r²SCAN run on Sr2NpPuO6 (P21/c), 237Np Mössbauer effect finished: Np IS vs. NpAl2 = -11 mm/s